crystal  space group  case  method  remark  result
NiAs-type RhBi  -  -  MACE-MPA-0 (machine-learned potential)  without LO-TO splitting  maximum zone-center phonon frequency (no LO-TO splitting) 130 cm⁻¹
Ni2 Pt1 Ru3(100) surface  Pmma, No. 51  d_slab = 7.4 Å  SOGGA  -  calculated bandgap energy 0.00 eV
ordered Pd3In0.25Ga0.75  P4/mmm, No. 123  -  r2SCAN meta-GGA  -  reflectance at 450 nm 59 %; reflectance at 550 nm 67 %; reflectance at 633 nm 65 %; reflectance at 650 nm 64 %
C2 Co1 Ho1  Amm2, No. 38  -  r2SCAN meta-GGA  without LO-TO splitting  maximum zone-center phonon frequency (no LO-TO splitting) 1327 cm⁻¹
Bi2 Co2 Y7  Imm2, No. 44  -  r2SCAN meta-GGA  -  mean Bader effective charge QB of Y 1.27 e; mean Bader effective charge QB of Co -2.70 e; mean Bader effective charge QB of Bi -1.76 e
ordered CrTeBr0.5Cl0.5  Pmm2, No. 25  600 K  r2SCAN+rVV10  metallic, and in good metals electrons carry most of the heat; the lattice part leaves out scattering by electrons, so may be too high  single-grain lattice thermal conductivity κl (a axis, 100 nm grain) 4.7 W/m·K; κL ∥ b (within one 100 nm grain) 2.2 W/m·K; grain-interior phonon thermal conductivity parallel to c at 100 nm grain size 0.35 W/m·K
LaRuIrP2  I-4m2  -  r2SCAN meta-GGA  -  DOS(EF) 0.34 per eV per atom
Pd1 Si1 Ti1  P4/nmm, No. 129  -  DFT (PBEsol)  -  N(E) within ~0.2 eV of EF 0.807 states/eV per atom
As2 Ca2 Zn1(130) surface  Cmc21, No. 36  -  r2SCAN meta-GGA  -  r2SCAN E_ads(N2, molecular) -0.24 eV
Co1 Na1 Ni2 O6  C2/m, No. 12  -  r2SCAN+U  -  energy above the convex hull 0.0 meV atom⁻¹; density 4.37 g cm⁻³
Al4 Ir1 Ni1 Ru2  R-3m, No. 166  -  r2SCAN meta-GGA  -  mean Bader effective charge QB of Ni -1.20 e; mean Bader effective charge QB of Ru -2.21 e; mean Bader effective charge QB of Ir -2.86 e; mean Bader effective charge QB of Al 2.12 e
Cr3Si-type Mo3Pt  -  -  PBEsol+DMFT  -  long-time d-shell moment in the paramagnet (maximum over sites) 0.140 μ_B; max. instantaneous d moment 1.774 μ_B; quasiparticle mass enhancement 1.116